KRbZnSe2 (Ima2) | DFT-HSE06 | density: 3.674 g/cm3 | mean distance to the closest neighbouring atom: 2.873 Å | unit-cell parameter a: 6.553 Å | b-axis length: 13.48 Å | length of lattice vector c: 7.120 Å | avg. distance from K to its 8 NNs: 3.470 Å
rutile TaO2 | DFT-r2SCAN | incompressibility: 274 GPa
MnAs2S4 (C2/m) | r2SCAN+rVV10 | electron effective mass: 0.45 m₀
Cu2HfP2(10-11) slab (P-3m1), thickness t = 8.6 Å | vdW-DF2 (remark: doubtful: it includes the strain energy of another functional's geometry) | surface energy: 1.46 J/m^2